{"compound": "tetragonal ordered Rb0.5Na0.5N2", "space_group": "I41/amd", "method": "r2SCAN meta-GGA", "N(E_F) [per eV per atom]": 0.34}
{"compound": "orthorhombic LaRu", "space_group": "Pnma", "method": "r2SCAN meta-GGA", "N(E_F) [per eV per atom]": 0.52}
{"compound": "orthorhombic Sc7Cu2Te2", "space_group": "Imm2", "method": "r2SCAN meta-GGA", "N(E_F) [per eV per atom]": 0.76}
{"compound": "tetragonal PdPt5Bi", "space_group": "P4/mmm", "method": "r2SCAN meta-GGA", "N(E_F) [per eV per atom]": 0.87}
{"compound": "rhombohedral Ca3Rh2", "space_group": "R-3", "method": "r2SCAN meta-GGA", "N(E_F) [per eV per atom]": 0.51}
{"compound": "Y2SiTe", "space_group": "R-3m", "method": "r²SCAN+rVV10", "N(E_F) [per eV per atom]": 0.12}
{"compound": "NbCo4Cu", "space_group": "F-43m", "method": "r2SCAN meta-GGA", "N(E_F) [per eV per atom]": 1.06}
{"compound": "CoPdTe4", "space_group": "C2/m", "method": "r²SCAN+rVV10", "N(E_F) [per eV per atom]": 0.31}